We ran hybrid DFT (HSE06) on Ca2MgSe3 (Immm) and found that its calculated band gap Eg is 3.20 eV.
We ran r2SCAN and r2SCAN+rVV10 on ZnBaOTe (P63mc, No. 186) and found that its ωLO,max is 579 1/cm.
When a-Hf13.9Al12.5Si10.3O55.7N7.6 is calculated with r2SCAN+rVV10 (remark: a learned potential made the glass), the density is 5.766 g/cm3, the Young's modulus is 136.693 GPa, the average coordination number of the cations is 4.973, the bond length (mean) is 1.919 angstrom and the formation energy is -3.071 eV/atom.
We ran r2SCAN+rVV10 with HSE06 band edges on Fm-3m Rh2P(110) on I-42d MgGeP2(110) (remark: this method failed a lab check: a barrier's change between two metals on one substrate) and found that its barrier height ΦBn is 0.87 eV and its barrier height ΦBp is 1.21 eV.
We ran hybrid DFT (HSE06) on Sc3InO6 (Ia-3) and found that its calculated direct gap Eg^dir is 4.77 eV and its calculated energy gap including spin-orbit interaction is 4.67 eV.
When RuNiAcO6 (P312, No. 149) is calculated with hybrid DFT (HSE06), the highest Ru on-site moment magnitude within atom-centered spheres is 1.61 μ_B and the highest O on-site moment magnitude within atom-centered spheres is 0.13 μ_B.
When Ru(0001) on BaWO4(101) (scheelite structure) is calculated with r2SCAN+rVV10, the interlayer distance at the interface is 2.30 angstrom.
We ran DFT (r2SCAN) on Bi3Al3Cd3SeS2 (Cm, No. 8) (lattice parameters set to Cd3Ga3Bi3SeS2 values) and found that its frequency of the lowest Γ-point optical mode (negative values denote imaginary frequencies) is 39.63 1/cm.
We ran DFT (r2SCAN) on Ga3Co4Ge (R-3m, No. 166) and found that its cell volume per atom is 11.7 Å3/atom.
We ran DFT (r2SCAN) on Pd12V3Nb (P4/mmm, No. 123) and found that its niobium 4d occupation number per atom is 4.0, its centre of gravity of the occupied Nb 4d states with respect to the Fermi energy is -3.57 eV, its vanadium 3d occupation number per atom is 3.6, its centre of gravity of the occupied V 3d states with respect to the Fermi energy is -1.92 eV, its palladium 4d occupation number per atom is 9.3 and its centre of gravity of the occupied Pd 4d states with respect to the Fermi energy is -3.32 eV.
We ran DFT (r2SCAN) on CaAsO3 (P1, No. 1) and found that its hole effective mass at 11° from [111] is 1.4 mₑ, its hole effective mass at 20° from [1−10] is 3.1 mₑ and its hole effective mass at 2° from [11−1] is 6.7 mₑ.
When V3ZnO8 (P21/m, No. 11) is calculated with r2SCAN+U, the shortest V–O bond length is 1.63 angstrom and the shortest Zn–O bond length is 1.94 angstrom.
When Cu2AgMg (I-4m2, No. 119) is calculated with EAM (force field), the cell volume per atom is 16.0 Å3/atom.
When Pd6Y2Si (R-3m, No. 166) is calculated with DFT (r2SCAN), the electric field gradient Vzz at Y is 1.33 ×10²¹ V/m², the Y quadrupolar asymmetry parameter ηQ is 0.00, the electric field gradient Vzz at Pd is -8.08 ×10²¹ V/m², the Pd quadrupolar asymmetry parameter ηQ is 0.67, the magnitude of CQ(Pd) is 129 MHz and the highest-frequency Pd NQR line is 36.0 MHz.
When CsGeO6I (P312, No. 149) is calculated with DFT (r2SCAN), the frequency of the lowest Γ-point optical mode (negative values denote imaginary frequencies) is 53.73 1/cm, the mean high-frequency relative permittivity is 2.904, the long-wavelength index of refraction (isotropic average) is 1.704 and the linear birefringence (e-ray index minus o-ray index) is -0.182.
When Co2Ti3Zr2 (C2/m, No. 12) is calculated with DFT (r2SCAN), the imaginary part of the interband dielectric function at 3 eV is 20 and the imaginary part of the interband dielectric function at 5 eV is 8.6.